Calculated properties

HgCl2 (space group Pnma), on the r2SCAN+rVV10 structure
functional: evGW0
calculated smallest valence-to-conduction band separation at the same k-point: 5.50 eV
observed: band gap 4.4 eV

AgIn3As2S2 (space group P-4m2), at 3 GPa
functional: GGA-PBEsol
calculated E_gap: 0.00 eV

TiWS2Te2 (space group P-6m2), +2% [11-20] uniaxial strain
functional: optPBE-vdW
remark: without LO-TO splitting
highest optical phonon frequency at Γ: 348 cm-1

PdAs3 (space group Im-3)
functional: r²SCAN
Re(ε) at 633 nm: 5.9
optical dielectric constant (imaginary part, 633 nm): 23

Ti4CSe5 (space group C2/m)
functional: r²SCAN
partial DOS of Ti 3d states at E_F per eV and Ti atom: 0.84
partial DOS of C 2p states at E_F per eV and C atom: 0.041
partial DOS of Se 4p states at E_F per eV and Se atom: 0.24

infinite-layer CaCuO2
functional: r²SCAN
energy above the hull (EAH): 8 meV atom⁻¹
cohesive energy: 4.92 eV per atom
mass density: 4.84 g/cm3

DyPdGa (space group Pnma)
functional: r²SCAN
zz component of the Pd electric-field-gradient tensor in its principal axis system: 11.5 ×10²¹ V/m²
asymmetry parameter of the electric field gradient at Pd: 0.27
Pd NQCC (absolute value): 183 MHz
highest nuclear quadrupole resonance frequency of palladium: 54.1 MHz
zz component of the Ga electric-field-gradient tensor in its principal axis system: 7.03 ×10²¹ V/m²
asymmetry parameter of the electric field gradient at Ga: 0.14

Y5Rh2Bi (space group I4/mcm)
functional: r²SCAN
bulk elastic modulus: 60 GPa

Sr2Pd6P (space group C2/m)
functional: r²SCAN
zz component of the Sr electric-field-gradient tensor in its principal axis system: 1.69 ×10²¹ V/m²
asymmetry parameter of the electric field gradient at Sr: 0.31
Sr NQCC (absolute value): 12.4 MHz
highest nuclear quadrupole resonance frequency of strontium: 2.06 MHz
zz component of the P electric-field-gradient tensor in its principal axis system: -2.46 ×10²¹ V/m²
asymmetry parameter of the electric field gradient at P: 0.68

Nb2Mn3Fe (space group C2)
functional: r²SCAN
remark: metallic, and in good metals electrons carry most of the heat
ratio of bulk to shear moduli (K/G): 1.41
speed of longitudinal sound waves: 5.58 km/s
v_t: 3.37 km/s
average sound velocity: 3.72 km/s
Debye temperature θ_D: 457 K
minimal lattice thermal conductivity (k_min): 1.2 W/(m·K)

Ca5In2Si2 (space group Cmce)
functional: r²SCAN
V/N: 28.1 Å3/atom

Pt2AuCu2Pd3 (space group C2/m)
functional: PET-OMAD-S (machine-learned potential)
ΔE_f: -0.06 eV per atom

RbPbMn2Cl8 (space group P-3)
functional: r2SCAN+U+rVV10
mean Rb Bader volume: 30.4 Å3
mean Pb Bader volume: 20.9 Å3
mean Mn Bader volume: 13.7 Å3
mean Cl Bader volume: 32.4 Å3

Zr3Ir2NiZnAl2 (space group Cm), substitutional Ta impurity at the Zr site (Ta_Zr) (site 1 of 2), 1 of 9 replaced
functional: PET-OMAD-S (machine-learned potential)
substitutional energy: 0.84 eV

Sc5Ni (space group C2/m)
functional: r²SCAN
length of lattice vector a: 11.11 Å
b lattice parameter: 3.316 Å
c-axis lattice parameter: 7.663 Å
mass density: 3.595 g/cm3
average nearest-neighbour interatomic distance: 2.794 Å
lattice angle β of the conventional cell: 112.0 °

BaCaCdSb2 (space group Cmc21)
functional: HSE
calculated smallest valence-to-conduction band separation at the same k-point: 1.04 eV
bandgap calculated with spin–orbit coupling (SOC): 0.59 eV
calculated E_g^dir (with SOC): 0.89 eV

glassy S56Ge44
functional: r2SCAN+rVV10
remark: a learned potential made the glass
ρ: 3.313 g/cm3
elastic modulus: 28.505 GPa
CN_avg: 2.833
average bond length: 2.303 Å
formation energy relative to the pure elements: -0.211 eV per atom

(10-11)-oriented Hf2CN4 surface (space group P-3m1), film 5.7 angstroms in thickness
functional: r²SCAN
CBM depth below vacuum: 2.62 eV

Er7C2NI12 (space group P-1)
functional: r2SCAN+rVV10 shifted to the HSE06 gap
remark: 4f levels left out
calculated onset energy in excess of the band gap E_g: 1.18 eV
optical absorption edge at 10 μm⁻¹ (direct transitions only): 3.13 eV
optical absorption coefficient for vertical transitions at a wavelength of 589 nm: 0.12 per μm
theoretical maximum power conversion efficiency of a 0.5 μm thick solar cell from direct absorption: 3.9 %

WNi4Pt (space group F-43m)
functional: r²SCAN
elastic constant C11: 434 GPa
elastic constant C12: 196 GPa
elastic constant C44: 141 GPa

Ba5Si8O21 (space group C2/c), positive charge carriers (holes)
functional: r2SCAN with spin–orbit coupling
remark: The holes are so heavy that they may hop rather than move in bands, which the calculation assumes
peak τ-scaled power factor σS²/τ at room temperature: 0.38 ×10¹⁰ W/(m K² s)
peak τ-scaled power factor σS²/τ at 600 K: 0.60 ×10¹⁰ W/(m K² s)
peak τ-scaled power factor σS²/τ at 900 K: 0.80 ×10¹⁰ W/(m K² s)

Rh3As2 (space group P-4m2)
functional: r²SCAN
electronic DOS at the Fermi energy: 0.47 per eV per atom

SrTiGeO5 (space group P21/c)
functional: r²SCAN
one-dimensional r.m.s. amplitude of vibration of strontium atoms at 0 K: 0.042 Å
one-dimensional r.m.s. amplitude of vibration of titanium atoms at 0 K: 0.040 Å
one-dimensional r.m.s. amplitude of vibration of germanium atoms at 0 K: 0.034 Å
one-dimensional r.m.s. amplitude of vibration of oxygen atoms at 0 K: 0.057 Å

La2Pt6Si (space group C2/m)
functional: r²SCAN
imaginary part of the interband dielectric function at 0.5 eV: 34
imaginary part of the interband dielectric function at 0.75 eV: 24
imaginary part of the interband dielectric function at 1 eV: 27
imaginary part of the interband dielectric function at 1.25 eV: 31
imaginary part of the interband dielectric function at 1.5 eV: 33
imaginary part of the interband dielectric function at 2 eV: 24

MnInCr4Se8 (space group F-43m)
functional: r²SCAN
ΔE_f: -0.83 eV per atom

ZrCuAg2 (space group Pmm2)
functional: r²SCAN
zz component of the Zr electric-field-gradient tensor in its principal axis system: -4.92 ×10²¹ V/m²
asymmetry parameter of the electric field gradient at Zr: 0.80
Zr NQCC (absolute value): 21.0 MHz
highest nuclear quadrupole resonance frequency of zirconium: 5.73 MHz
zz component of the Cu electric-field-gradient tensor in its principal axis system: -0.90 ×10²¹ V/m²
asymmetry parameter of the electric field gradient at Cu: 0.18

Ba3ThSe7 (space group Imm2)
functional: GGA-PBE
V/N: 32.3 Å3/atom

Mn5Al (space group P-3m1)
functional: r²SCAN
ΔE_f: -0.12 eV per atom

HfTi2Rh4In (space group C2/m)
functional: HSE
density of states within about 0.4 eV of the Fermi energy: 0.526 states/eV per atom

Ti2Mn3Ga (space group P63/mmc)
functional: r²SCAN
reflectivity at 450 nm: 52 %
reflectivity at 550 nm: 55 %
reflectivity at 633 nm: 58 %
reflectivity at 650 nm: 58 %

HfTa4B6 (space group Cmmm)
functional: r²SCAN
V/N: 10.8 Å3/atom

Cs2In2(Te4O10)(TeO3)2 (space group P-1)
functional: B3LYP
ΔE_f: -1.28 eV per atom